β-silicon nitride, C_Si center by HSE06 (remark: C_Si(-4) can rearrange into a lower defect; some electrons of C_Si(-4) may be the host's own; C_Si(-4) may not be converged) → total magnetisation (charge state -4) 0 μB
sphalerite-type cadmium telluride, (V_Cd–Cl_Te) defect complex by HSE06 → total magnetisation (charge state +1) 0 μB, total magnetisation (charge state -1) 0 μB
bixbyite indium oxide, (Ge_In–Ga_In) defect complex by HSE06 → total magnetisation (charge state +1) 0 μB
wurtzite aluminum nitride, (Si_Al–O_N) defect complex by HSE06 → total magnetisation (charge state +2) 0 μB, total magnetisation (charge state 0) 0 μB, total magnetisation (charge state -1) 1 μB
ZB gallium arsenide, (Li_i–N_As) defect complex by HSE06 (remark: the host may rearrange around N_As–Li_i(-1)) → total magnetisation (charge state -1) 0 μB
cubic boron nitride (F-43m), (H_i–O_N) defect complex by HSE06 → total magnetisation (charge state +2) 0 μB, total magnetisation (charge state 0) 0 μB